With BEEF-vdW, we obtain for HfCoGe [P4/nmm, no. 129] a unit-cell volume of 93.15 Å³, a number of atoms in the cell of 6 and a volume per atom of 15.52 Å³.
Calculations on rubidium ozonide (RbO₃) [P2₁, no. 4] with DFT (r2SCAN) yield a unit-cell volume (Z = 2) of 135.0 Å³.
With SevenNet-l3i5 (machine-learned potential), we obtain for VTaC₂ [P6̄m2, no. 187] a volume of the conventional unit cell of 48.85 Å³ and a number of atoms in the cell of 4.
With MS-B86bl, we obtain for ZrTiB4 [Immm] a unit cell volume of 114.2 Å³ and a number of formula units Z of 2.
Calculations on Li₆O₂(O₂) [C2/m, no. 12] with DFT (r2SCAN) yield a conventional cell volume (80 atoms) of 664.0 Å³.
Calculations on MgCd₂Zn₃Se₆ [Pmm2, no. 25] with DFT-PBEsol yield a unit cell volume of 297.6 Å³, a number of formula units Z of 1 and a volume per atom of 24.80 Å³.
With MACE-MPA-0 (machine-learned potential), we obtain for SrMnZnSb [P4/nmm, no. 129] (remark: not the ground state; doubtful: it relaxed to a cell whose proportions differ from the given one's by over 8%) a volume of the conventional unit cell of 205.0 Å³ and a number of atoms in the cell of 8.
With DFT (r2SCAN), we obtain for BaCoN [Pnma, no. 62] a conventional cell volume of 1196 Å³, a number of atoms in the cell of 60 and a volume per atom of 19.94 Å³.
With DFT-PBEsol, we obtain for zinc-blende BeSe [F-43m] a unit-cell volume of 134.9 Å³ and a number of atoms in the cell of 8.
With DFT (r2SCAN), we obtain for Ag₂ZrF₈ [C2/m, no. 12] a conventional cell volume of 384.1 Å³, a number of formula units Z of 2 and a volume per atom of 17.46 Å³.
Calculations on BaCaY4O8 [F-43m] with hybrid DFT (HSE06) yield a volume of the conventional unit cell (56 atoms) of 931.7 Å³.
Calculations on FrFeCr₂O₈ [P3̄, no. 147] with r2SCAN+U yield a conventional cell volume of 207.0 Å³ and a number of formula units Z of 1.